Lu2Zn17 (space group R-3m)
functional: r2SCAN meta-GGA
unit-cell volume (hexagonal axes, Z = 3): 863.6 Å³

Pd2Pt6In (space group Imm2)
functional: HISS
unit-cell volume: 275.7 Å³
number of atoms in the cell: 18
volume per atom: 15.32 Å³

TiGaAl2 (space group I4/mmm)
functional: r2SCAN meta-GGA
unit-cell volume: 124.9 Å³
number of formula units Z: 2
volume per atom: 15.61 Å³

tetragonal WB
functional: PBE0
unit-cell volume: 164.3 Å³
number of atoms in the cell: 16
volume per atom: 10.27 Å³

CuV5O12 (space group C2/m)
functional: r2SCAN+U
unit-cell volume (Z = 2): 387.4 Å³
volume per atom: 10.76 Å³

Mn5FeAl3B6 (space group Amm2)
functional: r2SCAN meta-GGA
unit-cell volume: 282.9 Å³
number of atoms in the cell: 30

ZrNi6Si4 (space group P-6m2)
functional: HSE06 hybrid DFT
unit-cell volume: 131.6 Å³
number of atoms in the cell: 11

IrNiSi (space group P4/nmm)
functional: TM
unit-cell volume: 72.92 Å³
number of formula units Z: 2

NaAgCl4 (space group P21/c)
functional: r2SCAN+rVV10
unit-cell volume (Z = 2): 288.1 Å³

Rb2PbBi2 (space group C2/m)
functional: r2SCAN+rVV10
unit-cell volume (Z = 4): 809.6 Å³
volume per atom: 40.48 Å³

YScIn4Al2N8 (space group Fmm2)
functional: r2SCAN meta-GGA
unit-cell volume (64 atoms): 751.9 Å³
volume per atom: 11.75 Å³

SnNbO3F (space group Cc)
functional: r2SCAN+rVV10
unit-cell volume: 340.1 Å³
number of formula units Z: 4

HCoSe2 (space group Cmcm)
functional: DFT-LDA
unit-cell volume (16 atoms): 252.6 Å³

Zr3Ag (space group Pm-3n)
functional: TPSS
unit-cell volume: 168.7 Å³
number of atoms in the cell: 8

Au2CdSiS4 (space group I-42m)
functional: PET-MAD-S 1.6 (machine-learned potential)
unit-cell volume (Z = 2): 349.8 Å³
volume per atom: 21.86 Å³

In4SbAs3 (space group P3m1)
functional: TPSS
unit-cell volume (8 atoms): 247.2 Å³

InB2N3 (space group P63/m)
functional: r2SCAN+rVV10
unit-cell volume (12 atoms): 131.5 Å³

TiPd2Ag (space group Pmmn)
functional: DFT (PBE)
unit-cell volume (8 atoms): 126.3 Å³

Ba5RhAu2O (space group Cmc21)
functional: r2SCAN meta-GGA
unit-cell volume: 1228 Å³
number of atoms in the cell: 36

BaMg4GeSi2 (space group P4/mmm)
functional: r2SCAN meta-GGA
unit-cell volume (Z = 1): 183.7 Å³

KCu3SSe (space group P3m1)
functional: r2SCAN+SOC
unit-cell volume: 146.0 Å³
number of atoms in the cell: 6

PdPtGe2S8 (space group C2/m)
functional: HSE06+D3
unit-cell volume (24 atoms): 464.3 Å³

GeTaCSn (space group Pmm2)
functional: DFT (PBE)
unit-cell volume (Z = 1): 79.85 Å³

CaS3 (space group Pmm2)
functional: SevenNet-0 (machine-learned potential)
unit-cell volume: 85.48 Å³
number of formula units Z: 1